Compound; Symmetry; Functional; Result
Zr(H2PO4)(PO4)·2H2O; P21; r²SCAN+rVV10 shifted to the HSE06 gap; "refractive index in the long-wavelength limit 1.57; electronic part of the relative permittivity (ε_el) 2.46; n at 589 nm 1.58; static electronic birefringence 0.023; 589 nm birefringence 0.025; Abbe number V_d 57"
Ce2AcUS8; Pmmm; r²SCAN shifted to the HSE06 gap; "refractive index in the long-wavelength limit 3.12; electronic part of the relative permittivity (ε_el) 9.72; n at 589 nm 4.20; static electronic birefringence 0.101; 589 nm birefringence 0.233; lowest photon energy with direct absorption coefficient α_dir ≥ 1 μm⁻¹ 1.44 eV"
Sr2HfO4; #55; r²SCAN shifted to the HSE06 gap; "refractive index in the long-wavelength limit 1.89; electronic part of the relative permittivity (ε_el) 3.59; n at 589 nm 1.92; static electronic birefringence 0.044; 589 nm birefringence 0.048; Abbe number V_d 44"
NaLiPb2Br6; #146; r²SCAN shifted to the HSE06 gap + spin-orbit coupling; "refractive index in the long-wavelength limit 2.11; electronic part of the relative permittivity (ε_el) 4.44; n at 589 nm 2.23; static electronic birefringence 0.040; 589 nm birefringence 0.051; Abbe number V_d 10"
Ge3TeSe2; #11; r²SCAN+rVV10 shifted to the HSE06 gap; "refractive index in the long-wavelength limit 4.04; electronic part of the relative permittivity (ε_el) 16.3; n at 589 nm 4.86; static electronic birefringence 0.233; 589 nm birefringence 0.453; lowest photon energy with direct absorption coefficient α_dir ≥ 1 μm⁻¹ 1.27 eV"
Rb3Ca2Br6F; I4/mmm; r²SCAN+rVV10 shifted to the HSE06 gap; "refractive index in the long-wavelength limit 1.65; electronic part of the relative permittivity (ε_el) 2.72; n at 589 nm 1.67; static electronic birefringence 0.018; 589 nm birefringence 0.020; Abbe number V_d 37"
ZnGeTeO6; #163; r²SCAN shifted to the HSE06 gap; "refractive index in the long-wavelength limit 1.92; electronic part of the relative permittivity (ε_el) 3.70; n at 589 nm 1.95; static electronic birefringence 0.073; 589 nm birefringence 0.074; Abbe number V_d 41"
Na2MgMnCl6; #146; r²SCAN+U shifted to the HSE06 gap; "refractive index in the long-wavelength limit 1.69; electronic part of the relative permittivity (ε_el) 2.87; n at 589 nm 1.72; static electronic birefringence 0.002; 589 nm birefringence 0.001; Abbe number V_d 44"
Na2MgZnF6; #14; r²SCAN shifted to the HSE06 gap; "refractive index in the long-wavelength limit 1.39; electronic part of the relative permittivity (ε_el) 1.94; n at 589 nm 1.40; static electronic birefringence 0.001; 589 nm birefringence 0.001; Abbe number V_d 110"
Ag2PdCr2O6; C2/m; r²SCAN+U shifted to the HSE06 gap; "refractive index in the long-wavelength limit 2.40; electronic part of the relative permittivity (ε_el) 5.75; n at 589 nm 2.58; static electronic birefringence 0.192; 589 nm birefringence 0.253; lowest photon energy with direct absorption coefficient α_dir ≥ 1 μm⁻¹ 2.80 eV"
Li10Se4S; #166; r²SCAN shifted to the HSE06 gap; "refractive index in the long-wavelength limit 2.01; electronic part of the relative permittivity (ε_el) 4.04; n at 589 nm 2.07; static electronic birefringence 0.000; 589 nm birefringence 0.001; Abbe number V_d 22"
Cs2SiCl6; #225; r²SCAN+rVV10 shifted to the HSE06 gap; "refractive index in the long-wavelength limit 1.72; electronic part of the relative permittivity (ε_el) 2.97; n at 589 nm 1.74; Abbe number V_d 50; lowest photon energy with direct absorption coefficient α_dir ≥ 1 μm⁻¹ 5.13 eV; calculated offset of the absorption onset above the band gap 0.51 eV"
Ra2AsI; R-3m; r²SCAN+rVV10 shifted to the HSE06 gap; "refractive index in the long-wavelength limit 2.36; electronic part of the relative permittivity (ε_el) 5.58; n at 589 nm 2.71; static electronic birefringence 0.017; 589 nm birefringence 0.082; lowest photon energy with direct absorption coefficient α_dir ≥ 1 μm⁻¹ 1.88 eV"
Ag2Te2O5; #46; r²SCAN+rVV10 shifted to the HSE06 gap; "refractive index in the long-wavelength limit 2.25; electronic part of the relative permittivity (ε_el) 5.05; n at 589 nm 2.33; static electronic birefringence 0.162; 589 nm birefringence 0.187; Abbe number V_d 19"
K3Pb2PaO6; P-3m1; r²SCAN shifted to the HSE06 gap; "refractive index in the long-wavelength limit 2.01; electronic part of the relative permittivity (ε_el) 4.04; n at 589 nm 2.09; static electronic birefringence 0.038; 589 nm birefringence 0.058; Abbe number V_d 17"
CH7N7O4; #2; r²SCAN+rVV10 shifted to the HSE06 gap; "refractive index in the long-wavelength limit 1.71; electronic part of the relative permittivity (ε_el) 2.92; n at 589 nm 1.75; static electronic birefringence 0.402; 589 nm birefringence 0.454; Abbe number V_d 23"